formula	space group	method	shortest In–neighbor distance in the first coordination shell [Å]	maximum distance from In to its first-shell neighbors [Å]
InAl3Ga2N6	Cm	r2SCAN	2.138	2.178